At the DFT-r2SCAN level, Na3Sn2ClF6 (space group R-3c) shows an energy above the hull (EAH) of 0.0 meV/atom, a cohesive energy of 3.93 eV per atom, a crystal density of 3.73 g/cm3 and a formation enthalpy with spin-orbit coupling of -2.568 eV per atom. At the r2SCAN+rVV10 level, orthorhombic C2H3N3O5SZn2 (space group No. 62) shows an energy above the hull (EAH) of 164 meV/atom, a cohesive energy of 4.45 eV per atom and a crystal density of 3.07 g/cm3. According to r2SCAN+rVV10, rhombohedral lanthanum silver selenide LaAgSe2 (space group No. 166) has an energy above the hull (EAH) of 85 meV/atom, a cohesive energy of 4.65 eV per atom and a crystal density of 6.56 g/cm3. At the r2SCAN+U+rVV10 level, cubic cesium potassium chromium chloride Cs2KCrCl6 (space group No. 225) shows an energy above the hull (EAH) of 0.0 meV/atom and a crystal density of 3.21 g/cm3. According to DFT-r2SCAN, Li2Th(AsO4)2 (space group P21/c) has an energy above the hull (EAH) of 1 meV/atom, a cohesive energy of 5.20 eV per atom, a crystal density of 5.14 g/cm3 and a formation enthalpy with spin-orbit coupling of -2.309 eV per atom. According to r2SCAN+rVV10, triclinic C9H14N2O2S2 (space group No. 2) has an energy above the hull (EAH) of 191 meV/atom, a cohesive energy of 4.46 eV per atom and a crystal density of 1.47 g/cm3. At the r2SCAN+rVV10 level, orthorhombic Hf2S7Sb2 (space group No. 44) shows an energy above the hull (EAH) of 116 meV/atom, a cohesive energy of 4.70 eV per atom, a crystal density of 4.90 g/cm3 and a formation enthalpy with spin-orbit coupling of -1.008 eV per atom. According to r2SCAN+rVV10, monoclinic potassium bismuth uranium sulfide K2Bi2US6 (space group No. 12) has an energy above the hull (EAH) of 9 meV/atom, a cohesive energy of 4.03 eV per atom, a crystal density of 4.85 g/cm3 and a formation enthalpy with spin-orbit coupling of -1.108 eV per atom. At the r2SCAN+rVV10 level, orthorhombic Ce2S2Se (space group No. 71) shows an energy above the hull (EAH) of 84 meV/atom, a cohesive energy of 5.77 eV per atom and a crystal density of 4.43 g/cm3. At the r2SCAN+rVV10 level, triclinic C3H4ON2S (space group No. 2) shows an energy above the hull (EAH) of 120 meV/atom, a cohesive energy of 4.66 eV per atom and a crystal density of 1.77 g/cm3. According to r2SCAN+rVV10, monoclinic potassium dysprosium holmium selenide K2DyHoSe4 (space group No. 10) (remark: 4f levels left out) has an energy above the hull (EAH) of 0.0 meV/atom and a crystal density of 5.30 g/cm3. At the DFT-r2SCAN level, triclinic CuGe4Ho2O12 (space group No. 2) (remark: 4f levels left out) shows an energy above the hull (EAH) of 27 meV/atom, a crystal density of 5.85 g/cm3 and a μ_net without 4f moments of 1 μB per formula unit. At the DFT-r2SCAN level, Na3Ca2NbS6 (space group C2/m) shows an energy above the hull (EAH) of 29 meV/atom, a cohesive energy of 4.30 eV per atom and a crystal density of 2.78 g/cm3. At the DFT-r2SCAN level, K2ThF6 (space group P-62m) shows an energy above the hull (EAH) of 0.0 meV/atom, a cohesive energy of 5.33 eV per atom, a crystal density of 4.95 g/cm3 and a formation enthalpy with spin-orbit coupling of -3.894 eV per atom. In the lab, it shows a density of 4910 kg/m³ (hexagonal). According to DFT-r2SCAN, triclinic lithium tin oxide Li6Sn2O7 (space group No. 2) has an energy above the hull (EAH) of 11 meV/atom, a cohesive energy of 4.43 eV per atom, a crystal density of 4.23 g/cm3 and a formation enthalpy with spin-orbit coupling of -2.037 eV per atom. According to DFT-r2SCAN, rhombohedral rubidium zinc plutonium fluoride Rb2Zn3PuF12 (space group No. 166) has an energy above the hull (EAH) of 60 meV/atom, a cohesive energy of 4.13 eV per atom, a crystal density of 5.23 g/cm3 and a formation enthalpy with spin-orbit coupling of -3.037 eV per atom.